Computed values

DFT (r2SCAN) gives Tc5Ge3 (I4/mcm) a bulk modulus of 253 GPa. DFT (PBEsol) gives Li2SnMg2Te4 (C2/m) a lowest optical phonon at the zone centre (negative if imaginary) of -40.92 cm⁻¹. DFT (r2SCAN) predicts that Ga3IrBa4 (#25) has a mean interband ε2 from 800 to 2500 nm of 22. DFT (r2SCAN) gives GaPt4La2Sb3 (#115) an interband ε2 (3 eV) of 11 and an interband ε2 (5 eV) of 7.8. DD-RSH-CAM gives Al on Y's site in YAl3N4 (Cm) a transition level above valence band (+2/+1) of 0.46 eV, a transition level below conduction band (+2/+1) of 3.83 eV, a transition level above valence band (+1/0) of 0.80 eV and a transition level below conduction band (+1/0) of 3.50 eV. DFT (r2SCAN) gives Pu2BaRb2O7 (#139) a net magnetic moment of 0.00 μB/atom. DFT (r2SCAN) predicts that IrCr (#123) (remark: doubtful: a missing or small moment may come from starting with too little spin, or none) has a bulk modulus of 336 GPa. r²SCAN+rVV10 predicts that GaLa4SeS2 (#10) has a unscreened plasma energy of free electrons of 2.84 eV, a least unscreened plasma energy over polarisations of 2.61 eV, a lowest plasmon of 11.52 eV, a plasmonic quality −ε1/ε2 at 633 nm of 0.25, a sunlight absorbed by an opaque piece of 55 % and a daylight through a 10 nm film of 58 %. HSE06+SOC gives holes in NaSi (sodium silicide) (#15) a Seebeck coefficient at 600 K (doping 1e+18 per cm³) of 667 μV/K, a Seebeck coefficient at 600 K (doping 1e+19 per cm³) of 469 μV/K, a Seebeck coefficient at 600 K (doping 1e+20 per cm³) of 273 μV/K and a Seebeck coefficient at 600 K (doping 1e+21 per cm³) of 101 μV/K. DFT (r2SCAN) gives the Mo5B3 (2 1 3) surface (#140) a surface energy of 3.02 J/m2. DFT (r2SCAN) gives Zn substituting for Pd in VPdNi4 (F-43m) (1 in 4) a density of states within about 0.4 eV of the Fermi level of 0.969 states/eV per atom. DFT (LDA) predicts that AuNaC2 (#123) has a theoretical band gap of 0.52 eV.